Simulation summary

monoclinic Ni11Zn (C2/m); r²SCAN; density 9.22 g/cm³; energy above competing phases 9 meV/atom; cohesive energy 4.42 eV/atom; states at Fermi level 1.04 per eV per atom
Heusler Ni2HfAl; r²SCAN; density 9.72 g/cm³; energy above competing phases 17 meV/atom; cohesive energy 5.45 eV/atom; states at Fermi level 0.67 per eV per atom